Within TPSS, trigonal LiCrAsI [#156] (remark: another spin order may be lower) is found to have a net moment of 3.0 μB/formula unit.

Within HSEsol, trigonal PbSb2O6 [#162] is found to have a net moment of 0.00 μB/formula unit.

Rb5Ni2Au3O10 [P1] was studied in r2SCAN+U (remark: the magnetic order is undecided), where its net moment equals 2.0 μB/formula unit.

Within DFT-PBEsol, orthorhombic niobium molybdenum nitride (NbMoN3) [#63] is found to have a net moment of 0.00 μB/formula unit.